Calculated properties

Q: What does DFT (r2SCAN) give for Fe8InNb3 (P3m1, trigonal)?
A: The volume is 13.8 Å³/atom.

Task: estimate the r²SCAN+rVV10 result for Sn(110) grown on NiAl(111), lattice match 3.
Answer: work of separation 2.70 J/m², shortest distance across 2.50 Å and contact potential 0.104 eV

Q: What does r²SCAN with HSE06 band edges give for a F substitutional on O in Li4O5Se (C2/c, monoclinic) (site (0.18, 0.33, 0.66), multiplicity 8, Wyckoff letter f)?
A: The unpaired electrons (charge +1) is 0.00, the unpaired electrons (charge 0) is 1 and the unpaired electrons (charge -1) is 0.00.

Q: What does hybrid DFT (HSE06) give for BGa3In2P6 (Pmm2, orthorhombic)?
A: The calculated band gap is 1.10 eV.

Q: What does DFT (r2SCAN) give for BaCu4S4 (I4/m, tetragonal)?
A: The electrons per atom (filled shells, Ba 5p) is 6.0, the band centre from the Fermi level (filled shells, Ba 5p) is -13.12 eV, the electrons per atom (filled shells, Cu 3d) is 9.6, the band centre from the Fermi level (filled shells, Cu 3d) is -2.41 eV, the electrons per atom (filled shells, S 3p) is 5.1 and the band centre from the Fermi level (filled shells, S 3p) is -3.59 eV.

Q: What does r²SCAN+rVV10 give for Br6RhTl (C2/m, monoclinic)?
A: The nearest neighbours (Rh–Br) is 2.49 Å and the nearest neighbours (Tl–Br) is 2.79 Å.

Q: What does MS1 give for Mo2Si3V (Amm2, orthorhombic)?
A: The volume is 13.7 Å³/atom.

Task: estimate the DFT (r2SCAN) result for AlN4Ti3 (Pm-3m, cubic).
Answer: resistivity at 300 K 22.0 μΩ cm

Task: estimate the DFT (r2SCAN) result for As2CaO6 (C2/m, monoclinic).
Answer: volume 14.7 Å³/atom

Q: What does DFT (r2SCAN) give for CoNb2Pd (P4/mmm, tetragonal)?
A: The quadrupole coupling size (Co) is 20.7 MHz, the highest NQR line (Co) is 4.44 MHz, the field gradient Vzz (Pd) is 0.22 ×10²¹ V/m², the field gradient's asymmetry (Pd) is 0.00, the quadrupole coupling size (Pd) is 3.46 MHz and the highest NQR line (Pd) is 1.04 MHz.

Q: What does r²SCAN + SOC give for CoPd2Pt8 (C2/m, monoclinic)?
A: The magnetic anisotropy field is 6.3 T, the magnetic hardness parameter is 3.07, the bound on the energy product is 22 kJ/m³ and the spin magnetisation is 0.33 T.

Task: estimate the r²SCAN shifted to the HSE06 gap result for Mg6MnN5 (P63/mcm, hexagonal).
Answer: refractive index at 589 nm (across c) 2.37 and refractive index at 589 nm (along c) 2.38